Task: estimate the r2SCAN+rVV10 result for BeICl (Ima2).
Answer: mass per unit volume 3.23 g cm⁻³ and cohesive energy 3.36 eV atom⁻¹